Simulation summary

Formula  Space group  Functional  Remark  Result
AlB3N4  Imm2, No. 44  GFN1-xTB (tight binding)  doubtful: it relaxed to a cell whose proportions differ from the given one's by over 8%  unit-cell volume (16 atoms) 184.8 Å³
Cr8Mn4Si23  C2, No. 5  DFT-r2SCAN  -  conventional cell volume 812.7 Å³; number of formula units Z 2
Th2AsPTe2  P-4m2, No. 115  r2SCAN+SOC  -  conventional cell volume (Z = 1) 162.8 Å³
(H3O)PbI3  R-3, No. 148  DFT-r2SCAN  -  unit cell volume (hexagonal axes) 1390 Å³; number of formula units Z 6
MoCr2Mn2  I4/mmm, No. 139  r2SCAN+rVV10  -  unit cell volume 135.8 Å³; number of formula units Z 2
Ni4In2SnBi5  P-42m, No. 111  DFT-HSE06  -  cell volume (Z = 1) 268.0 Å³
Ir3NiGe4  Pm, No. 6  MACE-MPA-0 (machine-learned potential)  -  unit-cell volume 123.4 Å³; number of atoms in the cell 8
SnSi3C4  P3m1, No. 156  DFT-PBEsol  -  unit cell volume (8 atoms) 93.57 Å³; volume per atom 11.70 Å³